Computed values

We ran r2SCAN+U on TlPuSn2Br8 (P-1) and found that its unsigned on-site spin magnetic moment (Pu, w/ SOC) is 4.65 μB and its net spin magnetic moment including spin–orbit interaction is 4.86 μB per formula unit. We ran DFT (r2SCAN) on MnPd7Sb2 (I4/mmm) and found that its unsigned on-site spin magnetic moment (Mn, w/ SOC) is 4.26 μB and its net spin magnetic moment including spin–orbit interaction is 4.62 μB per formula unit. We ran r2SCAN+U on NiIrO4 (P2/c) and found that its unsigned on-site spin magnetic moment (Ni, w/ SOC) is 1.52 μB and its unsigned on-site spin magnetic moment (Ir, w/ SOC) is 0.73 μB. When Y2CoSb (P21/m) is calculated with DFT (r2SCAN), the unsigned on-site spin magnetic moment (Y, w/ SOC) is 0.17 μB and the unsigned on-site spin magnetic moment (Co, w/ SOC) is 1.60 μB. When Rb2NaUF8 (I-4m2) is calculated with r2SCAN+U, the unsigned on-site spin magnetic moment (U, w/ SOC) is 0.77 μB and the net spin magnetic moment including spin–orbit interaction is 0.90 μB per formula unit. When Sr3Rh4Sb4 (I-43m) is calculated with DFT (r2SCAN), the unsigned on-site spin magnetic moment (Rh, w/ SOC) is 0.33 μB and the net spin magnetic moment including spin–orbit interaction is 1.85 μB per formula unit. We ran DFT (r2SCAN) on berthierite (FeSb2S4) and found that its unsigned on-site spin magnetic moment (Fe, w/ SOC) is 3.37 μB. When UCu4Ag (F-43m) is calculated with DFT (r2SCAN), the unsigned on-site spin magnetic moment (U, w/ SOC) is 2.09 μB. When K2MnTe2 (Ibam) is calculated with r2SCAN+rVV10, the unsigned on-site spin magnetic moment (Mn, w/ SOC) is 4.28 μB. When YNpCl6 (C2) is calculated with r2SCAN+rVV10, the unsigned on-site spin magnetic moment (Np, w/ SOC) is 3.55 μB and the net spin magnetic moment including spin–orbit interaction is 3.88 μB per formula unit. When LiCe2Ir4Si3 (P-4m2) is calculated with DFT (r2SCAN), the unsigned on-site spin magnetic moment (Ce, w/ SOC) is 0.68 μB and the net spin magnetic moment including spin–orbit interaction is 1.67 μB per formula unit. When Ti5FeIr4 (P4/mmm) is calculated with DFT (r2SCAN), the unsigned on-site spin magnetic moment (Fe, w/ SOC) is 1.71 μB and the net spin magnetic moment including spin–orbit interaction is 0.71 μB per formula unit. We ran r2SCAN+U on Ba3U2O7 (C2) and found that its unsigned on-site spin magnetic moment (U, w/ SOC) is 1.54 μB and its net spin magnetic moment including spin–orbit interaction is 3.79 μB per formula unit. When AmPdH3 (Pm-3m) is calculated with DFT (r2SCAN), the unsigned on-site spin magnetic moment (Am, w/ SOC) is 6.08 μB and the net spin magnetic moment including spin–orbit interaction is 6.93 μB per formula unit. We ran r2SCAN+U on Rb2PtNp3O12 (R-3m) and found that its unsigned on-site spin magnetic moment (Np, w/ SOC) is 0.95 μB and its net spin magnetic moment including spin–orbit interaction is 0.95 μB per formula unit. When MgMnWO6 (P42nm) is calculated with r2SCAN+U, the unsigned on-site spin magnetic moment (Mn, w/ SOC) is 2.59 μB.